zinc-blende MgSe
functional: DFT-PBEsol
volume of the unit cell: 209.2 Å³
number of atoms in the cell: 8